Simulation summary

Compound & Space group & System & Method & Remark & Result \\
\hline
La$_{3}$Pt$_{2}$Ga$_{3}$ & Cmcm & - & DFT-r2SCAN & - & V/N 24.4 Å³/atom \\
P-31m Ta2N(10-10) on Pnma BaBr2(001) & - & - & r²SCAN+rVV10 & this method failed a lab check: work of separation & work of separation W$_{sep}$ 0.837 J/m² \\
ZrNH & P2$_{1}$/m & - & TASK & - & calculated direct–fundamental bandgap difference (TASK) 0.15 eV \\
K$_{2}$ZnSb(SH)S$_{3}$ & P-1 & - & DFT-HSE06 & - & ε$_{∞}$ 4.01; refractive index (RI) 2.00; optical anisotropy Δn 0.227; below-gap reflectance 0.112; α$_{e}$ 26.7 Å³ per formula unit \\
O-In-Ga-Zn glass (14.3 at.% In, 14.3 at.% Ga and 14.3 at.% Zn, balance O) & - & Tl dopant on an In site, mean over sites & DFT-HSE06 & this method missed its lab check; a learned potential made the glass; often inside a band & ε$_{vert}$(-1→-2) − E$_{VBM}$ 3.24 eV; E$_{c}$ − E$_{vert}$(-1→-2) -0.58 eV \\
Ag$_{2}$(PF$_{6}$)F$_{2}$ & P-3m1 & - & DFT-r2SCAN & - & T$_{CW}$ 150 K \\
Ta$_{10}$MoB$_{4}$C$_{9}$ & P-3m1 & - & DFT-r2SCAN & - & V/N 10.6 Å³/atom \\
WTiO$_{4}$ & Imm2 & - & DFT-PBEsol & - & frequency of the lowest Γ-point optical mode (negative values denote imaginary frequencies) 121.3 1/cm \\
Na$_{2}$CdIrF$_{8}$ & Cmmm & - & DFT-HSE06 & - & calculated direct band gap 2.24 eV \\
Mn$_{2}$Fe$_{3}$Sb(PO$_{4}$)$_{6}$ & R3 & - & r²SCAN+U & - & calculated direct band gap 2.48 eV; calculated band gap in the presence of spin-orbit coupling 2.43 eV \\
Ru$_{5}$GaGe$_{4}$ & P4/mmm & - & DFT-r2SCAN & - & density of electronic states at ε$_{F}$ 0.22 per eV per atom \\
ZrRh3B & Pm-3m & - & HSE12s & - & frequency of the lowest Γ-point optical mode (negative values denote imaginary frequencies) 128.7 1/cm \\
BaYCuTe$_{2}$Se & Cmcm & - & r²SCAN+rVV10 & - & hole effective mass along the a axis 0.30 m0; m$_{h}$* along b 0.70 m0; hole effective mass along the c axis 1.3 m0 \\
Mg$_{3}$MnTa$_{2}$N$_{6}$ & C2/m & - & DFT-r2SCAN & - & resistivity × MFP, worst axis 278 ×10⁻¹⁶ Ω m² \\
TaRu$_{2}$Ag & I-4m2 & - & DFT-HSE06 & - & V/N 15.0 Å³/atom \\
BaCrS$_{3}$ & Pnma & - & DFT-r2SCAN & metallic, and in good metals electrons carry most of the heat & B/G 4.77; speed of longitudinal sound waves 3.82 km/s; v$_{t}$ 1.55 km/s; average elastic wave velocity v$_{m}$ 1.75 km/s; Debye temperature T$_{D}$ 186 K; minimum lattice thermal conductivity κ$_{min}$ 0.49 W/(m K) \\
Be2Sn2AsP3 & C2 & at 300 K & DFT-r2SCAN & - & intragrain lattice thermal conductivity along a for a grain size of 100 nm 7.5 W/(m K); lattice thermal conductivity κ$_{L}$ of an individual 100 nm crystallite along the b axis 7.8 W/(m K); phonon thermal conductivity in the c direction inside one 100 nm grain 7.9 W/(m K) \\
TiPtO$_{4}$ & P2/m & - & rev-vdW-DF2 & - & E$_{f}$ -1.94 eV atom⁻¹ \\
Mn3BC & Cmcm & double counting: fixed, bands: pbesol, kelvin: 600 & PBEsol+DMFT at 600 K with a fixed double counting & - & percentage of magnetic-ion-derived states at the poorer edge of the DMFT gap E$_{g}$, reported as 0 if E$_{g}$ is zero or set by a wide band 0.00 % \\
La$_{4}$BiTe$_{3}$ & I4/mmm & - & r²SCAN+rVV10 & - & E$_{f}$ -1.72 eV atom⁻¹ \\
CrSCl & - & two-dimensional structure & DFT (LDA) & - & magnetic moment 1.00 μB per atom \\
Tl2BaNb2O7 & C2/m & - & r²SCAN+rVV10 & - & V/N 15.2 Å³/atom \\
Ga$_{2}$GeS & I-42d & - & r²SCAN, at 300 K with vibrations & - & V(300 K) from r2SCAN with phonon contributions 22.29 Å³/atom \\
Y$_{3}$CoNi$_{2}$ & P4/mmm & - & optB86b-vdW & - & magnetic moment 0.08 μB per atom \\